{"formula": "Cu2SrSb2", "sg": "C2/m, monoclinic", "xc": "r²SCAN", "absolute value of eQV_zz/h at the copper nucleus [MHz]": 11.1, "highest-frequency Cu NQR line [MHz]": 5.95, "antimony electric field gradient (Vzz) [×10²¹ V/m²]": 30.3, "antimony electric field gradient (EFG) asymmetry parameter": 0.26, "absolute value of eQV_zz/h at the antimony nucleus [MHz]": 397, "highest-frequency Sb NQR line [MHz]": 118}
{"formula": "MgTiV(PO4)3", "sg": "Cc", "xc": "r2SCAN+U", "absolute value of eQV_zz/h at the titanium nucleus [MHz]": 2.69, "highest-frequency Ti NQR line [MHz]": 0.555, "vanadium electric field gradient (Vzz) [×10²¹ V/m²]": -6.94, "vanadium electric field gradient (EFG) asymmetry parameter": 0.97, "absolute value of eQV_zz/h at the vanadium nucleus [MHz]": 8.73, "highest-frequency V NQR line [MHz]": 1.68}
{"formula": "InZnHfSc", "sg": "P4mm, tetragonal", "xc": "r²SCAN", "absolute value of eQV_zz/h at the hafnium nucleus [MHz]": 1323, "highest-frequency Hf NQR line [MHz]": 284, "zinc electric field gradient (Vzz) [×10²¹ V/m²]": -1.92, "zinc electric field gradient (EFG) asymmetry parameter": 0.00, "absolute value of eQV_zz/h at the zinc nucleus [MHz]": 5.67, "highest-frequency Zn NQR line [MHz]": 1.70}
{"formula": "PbKRb2Br6", "sg": "P2_1/c, monoclinic", "xc": "r2SCAN+rVV10", "absolute value of eQV_zz/h at the potassium nucleus [MHz]": 0.930, "highest-frequency K NQR line [MHz]": 0.467, "lead electric field gradient (Vzz) [×10²¹ V/m²]": 3.33, "lead electric field gradient (EFG) asymmetry parameter": 0.33}
{"formula": "BiSrBS4", "sg": "C2/m, monoclinic", "xc": "r2SCAN+rVV10", "absolute value of eQV_zz/h at the bismuth nucleus [MHz]": 478, "highest-frequency Bi NQR line [MHz]": 77.8, "boron electric field gradient (Vzz) [×10²¹ V/m²]": 2.90, "boron electric field gradient (EFG) asymmetry parameter": 0.00, "absolute value of eQV_zz/h at the boron nucleus [MHz]": 2.84, "highest-frequency B NQR line [MHz]": 1.42}
{"formula": "HfNa2GeSe4", "sg": "P2/m, monoclinic", "xc": "r²SCAN", "absolute value of eQV_zz/h at the germanium nucleus [MHz]": 9.22, "highest-frequency Ge NQR line [MHz]": 1.54}
{"formula": "MgRb2HF3", "sg": "Immm, orthorhombic", "xc": "r²SCAN", "absolute value of eQV_zz/h at the magnesium nucleus [MHz]": 4.56, "highest-frequency Mg NQR line [MHz]": 1.34, "hydrogen electric field gradient (Vzz) [×10²¹ V/m²]": 0.48, "hydrogen electric field gradient (EFG) asymmetry parameter": 0.00, "absolute value of eQV_zz/h at the hydrogen nucleus [MHz]": 0.033, "highest-frequency H NQR line [MHz]": 0.025}
{"formula": "GaZn3Cu4La2", "sg": "P-4m2, tetragonal", "xc": "r²SCAN", "absolute value of eQV_zz/h at the gallium nucleus [MHz]": 9.13, "highest-frequency Ga NQR line [MHz]": 4.57}